Hf3Ga2Al2 (Immm) by r2SCAN → absorption of a small sphere in water (400 to 700 nm) 12 μm²/μm³, absorption of a small sphere in water (700 to 1350 nm) 5.4 μm²/μm³
HfNiCu (Cmmm) by r2SCAN → absorption of a small sphere in water (400 to 700 nm) 9.4 μm²/μm³, absorption of a small sphere in water (700 to 1350 nm) 6.3 μm²/μm³